Calculated properties

Within HSE06, neutral O in an interstitial position in Nb₆SnS₈ (P3̄) (30-atom cell, chemical potentials of the pure elements) (remark: doubtful: it includes the strain energy of another functional's geometry) is found to have a formation energy of -2.07 eV.
C₁₀H₁₆ClN₃O₃ (P1̄) was studied in r2SCAN+rVV10, where its energy above hull equals 255 meV/atom, its cohesive energy equals 4.46 eV/atom and its density equals 1.49 g/cm³.
Within PBE0, F on O's site next to a vacancy of O in HfSiO4 (I41/amd) is found to have a transition level above valence band (+3/+1) of 3.62 eV, a transition level above valence band (+1/-1) of 6.02 eV, a transition level above valence band (-1/-2) of 6.62 eV and a transition level above valence band (-2/-3) of 7.15 eV.
Within r²SCAN, MnCu₁₄Au (Amm2) is found to have a states at the Fermi level per eV per atom of its element (Mn 3d) of 0.31, a states at the Fermi level per eV per atom of its element (Cu 3d) of 0.092 and a states at the Fermi level per eV per atom of its element (Au 5d) of 0.084.
Within r2SCAN+U, TlCoInF6 (C2/m) is found to have a sizes of spin moments (with spin-orbit coupling, Co) of 2.61 μB.
Within r2SCAN+rVV10, GeTe2 (I-42d) is found to have a bulk over shear modulus of 1.71, a longitudinal sound speed of 2.34 km/s, a transverse sound speed of 1.34 km/s, a mean sound speed of 1.49 km/s, a Debye temperature of 137 K and a minimum lattice thermal conductivity of 0.27 W/(m K).
Within r2SCAN+U+rVV10, CsKMnBr₄ (P2₁/m) is found to have a magnetic moment of 0.00 μB per atom.
Within r2SCAN+rVV10, BiSe₂ (C2/m) is found to have a mean phonon frequency (Bi) of 75 cm-1 and a mean phonon frequency (Se) of 130 cm-1.